DFT results

Compound  Symmetry  System  Theory  Remark  Result
TiCu2  Fd-3m  V substituting for Ti, 1 in 8  DFT (PBEsol)  doubtful  total spin moment per cell 14.01 μ_B
SrZnB2O5  C2  neutral B interstitial, 27-atom cell  TM  -  total spin moment per cell 1 μ_B; largest local spin magnetic moment μ_spin 0.231 μ_B
ilmenite cadmium metastannate  -  silver incorporated on the tin sublattice, 25% Ag  r²SCAN+D3(BJ)  -  total spin moment per cell 1 μ_B; largest local spin magnetic moment μ_spin 0.301 μ_B
LiCa2TcH6  Fm-3m  neutral H vacancy, 40-atom cell  r²SCAN+rVV10  -  total spin moment per cell 1 μ_B; largest local spin magnetic moment μ_spin 0.096 μ_B
Ga2S2Te  I41md  selenium incorporated on the gallium sublattice, 1 in 12  vdW-DF2  -  total spin moment per cell 1 μ_B; largest local spin magnetic moment μ_spin 0.379 μ_B
InGa6As4Sb3  P1  neutral antimony on the gallium site (site 2 of 6), 28-atom cell  r2SCAN meta-GGA  -  total spin moment per cell 0.000 μ_B; largest local spin magnetic moment μ_spin 0.000 μ_B
InAlN2  Pmn21  neutral N vacancy (site 3 of 4), 32-atom cell  HSE06 hybrid DFT  doubtful  total spin moment per cell 1 μ_B
LaMnSbO6  P312  neutral Cu interstitial, 27-atom cell  PBEsol+U  -  total spin moment per cell 10 μ_B; largest local spin magnetic moment μ_spin 2.877 μ_B
Ge9Si5  Cm  neutral germanium vacancy (site 1 of 9), 42-atom cell  r2SCAN meta-GGA  doubtful: the moment doesn't fit the electron count, so bands are partly filled on this k-mesh  total spin moment per cell 1.102 μ_B; largest local spin magnetic moment μ_spin 0.156 μ_B
Cs3Li3As2  R-3m  Sn substituting for As, 1 in 8  TASK  -  total spin moment per cell 1 μ_B; largest local spin magnetic moment μ_spin 0.211 μ_B
La4LuScO9  Cm  F substituting for O (site 7 of 9), 1 in 18  mBEEF  -  total spin moment per cell 0.999 μ_B; largest local spin magnetic moment μ_spin 0.241 μ_B
Mg3Cd2ZnS6  P3m1  gallium incorporated on the zinc sublattice, 1 in 4  MS-B86bl  doubtful: the moment doesn't fit the electron count, so bands are partly filled on this k-mesh  total spin moment per cell 0.778 μ_B; largest local spin magnetic moment μ_spin 0.210 μ_B
Ga3Al4As7  Cm  neutral aluminum vacancy (site 1 of 4), 28-atom cell  DFT (PBEsol)  doubtful  total spin moment per cell 0.261 μ_B; largest local spin magnetic moment μ_spin 0.049 μ_B
ZnIn3AsSe4  P1  germanium incorporated on the indium sublattice (site 2 of 3), 1 in 12  DFT (PBEsol)  doubtful: the moment doesn't fit the electron count, so bands are partly filled on this k-mesh  total spin moment per cell 0.888 μ_B; largest local spin magnetic moment μ_spin 0.133 μ_B
In2Al5As5Sb2  Cm  neutral antimony vacancy (site 2 of 2), 42-atom cell  r²SCAN+D4  doubtful  total spin moment per cell 1 μ_B
ordered Ga0.875Al0.125Se0.625S0.375  P3m1  germanium incorporated on the gallium sublattice (site 4 of 7), 1 in 21  r²SCAN+rVV10  doubtful  total spin moment per cell 0.250 μ_B; largest local spin magnetic moment μ_spin 0.051 μ_B
shandite-type Co3Sn2Se2  -  neutral cobalt vacancy, 28-atom cell  HSE06 hybrid DFT  doubtful  total spin moment per cell 14.98 μ_B
wolframite-type indium vanadate  P2/c  selenium incorporated on the indium sublattice, 1 in 8  r2SCAN meta-GGA  -  total spin moment per cell 1 μ_B; largest local spin magnetic moment μ_spin 0.745 μ_B
Ra2AsI  R-3m  neutral I interstitial, 28-atom cell  rev-vdW-DF2  -  total spin moment per cell 1 μ_B
U3Pd3Sb4  I-43d  silicon incorporated on the antimony sublattice, 12.5% Si  TASK  doubtful: the moment doesn't fit the electron count, so bands are partly filled on this k-mesh  total spin moment per cell 12.4 μ_B; largest local spin magnetic moment μ_spin 2.235 μ_B
Ba3Ni2O6  I4/mmm  cobalt incorporated on the nickel sublattice, 1 in 8  HISS  -  total spin moment per cell 13 μ_B; largest local spin magnetic moment μ_spin 3.258 μ_B
zinc-blende BP  F-43m  Cu substituting for B, 6.25% Cu  r2SCAN meta-GGA  doubtful: the moment doesn't fit the electron count, so bands are partly filled on this k-mesh  total spin moment per cell 0.717 μ_B; largest local spin magnetic moment μ_spin 0.133 μ_B
cubic barium zirconate  -  lithium incorporated on the zirconium sublattice, 1 in 8  r2SCAN meta-GGA  doubtful: the moment doesn't fit the electron count, so bands are partly filled on this k-mesh  total spin moment per cell 2.85 μ_B; largest local spin magnetic moment μ_spin 0.373 μ_B